{"compound": "Gd₂Co₂AlAs", "space_group": "P4mm, No. 99", "method": "PET-OMat-S (machine-learned potential)", "conventional cell volume [Å³]": 115.3, "number of atoms in the cell": 6, "volume per atom [Å³]": 19.21}
{"compound": "Ca2AuZn6", "space_group": "P-3m1", "method": "optB88-vdW", "conventional cell volume (9 atoms) [Å³]": 167.2}
{"compound": "Ge5S2Se3", "space_group": "I4/mmm", "method": "rev-vdW-DF2", "conventional cell volume [Å³]": 442.5, "number of formula units Z": 2, "volume per atom [Å³]": 22.12}
{"compound": "U2Cr2C3", "space_group": "C2/m", "method": "DFT-r2SCAN", "conventional cell volume [Å³]": 169.0, "number of formula units Z": 2, "volume per atom [Å³]": 12.07}
{"compound": "Hf₆HgBi₂", "space_group": "P6̄2m, No. 189", "method": "HISS", "conventional cell volume (Z = 1) [Å³]": 202.7}
{"compound": "CaTa2S4", "space_group": "Pnnm", "method": "DFT-r2SCAN", "conventional cell volume (14 atoms) [Å³]": 277.5}
{"compound": "CaN₇", "space_group": "R3̄m, No. 166", "method": "DFT-r2SCAN", "conventional cell volume (hexagonal axes, Z = 6) [Å³]": 1027, "volume per atom [Å³]": 21.40}
{"compound": "baddeleyite titanium(IV) oxide", "method": "DFT-PBEsol", "conventional cell volume (12 atoms) [Å³]": 114.5, "volume per atom [Å³]": 9.538}
{"compound": "Cs₂CuAuS₃", "space_group": "Pmma, No. 51", "method": "DFT-r2SCAN", "conventional cell volume [Å³]": 524.9, "number of formula units Z": 2, "volume per atom [Å³]": 37.49}
{"compound": "NbV₃CN₃", "space_group": "P3m1, No. 156", "method": "r2SCAN+D3(BJ)-ATM", "conventional cell volume [Å³]": 73.77, "number of atoms in the cell": 8}
{"compound": "Ni₅MnO₈", "space_group": "C2/m, No. 12", "method": "r2SCAN+U", "conventional cell volume [Å³]": 278.6, "number of atoms in the cell": 28}
{"compound": "MgV₄O₈", "space_group": "F4̄3m, No. 216", "method": "DFT-PBE", "conventional cell volume (52 atoms) [Å³]": 569.4, "volume per atom [Å³]": 10.95}
{"compound": "PtHfMoS6", "space_group": "P3m1", "method": "rev-vdW-DF2", "conventional cell volume (Z = 1) [Å³]": 174.8, "volume per atom [Å³]": 19.42}
{"compound": "Nd₄ZnGa₃", "space_group": "Im3̄m, No. 229", "method": "DFT-r2SCAN", "conventional cell volume (Z = 2) [Å³]": 401.3}
{"compound": "MgCdCu₃Ga", "space_group": "P6₃mc, No. 186", "method": "SevenNet-l3i5 (machine-learned potential)", "conventional cell volume [Å³]": 180.9, "number of formula units Z": 2, "volume per atom [Å³]": 15.07}
{"compound": "Mo₂Ge₃", "space_group": "C2/m, No. 12", "method": "DFT-PBEsol", "conventional cell volume (10 atoms) [Å³]": 150.8}
{"compound": "KPbVO4", "space_group": "Pnma", "method": "DFT-r2SCAN", "conventional cell volume (Z = 4) [Å³]": 450.8}
{"compound": "palladium ditelluride", "space_group": "P3̄m1, No. 164", "method": "OFR2", "conventional cell volume (Z = 1) [Å³]": 72.63, "volume per atom [Å³]": 24.21}
{"compound": "ordered Cs₃P₀.₅As₀.₅", "space_group": "P6̄m2, No. 187", "method": "DFT-PBE", "conventional cell volume (8 atoms) [Å³]": 397.3}
{"compound": "Cs2H2STe", "space_group": "Pm", "method": "DFT-HSE06", "conventional cell volume (6 atoms) [Å³]": 224.0}
{"compound": "B2 TiCo", "space_group": "Pm3̄m, No. 221", "method": "DFT-PBE", "conventional cell volume [Å³]": 26.49, "number of atoms in the cell": 2}
{"compound": "thallium monoiodide", "space_group": "Fm3̄m, No. 225", "method": "PET-OMat-S (machine-learned potential)", "conventional cell volume [Å³]": 361.0, "number of atoms in the cell": 8}
{"compound": "UB2", "space_group": "P6/mmm", "method": "AM05", "conventional cell volume (Z = 1) [Å³]": 31.95, "volume per atom [Å³]": 10.65}
{"compound": "MoAlSi", "space_group": "P3₂12, No. 153", "method": "rSCAN", "conventional cell volume [Å³]": 127.5, "number of atoms in the cell": 9}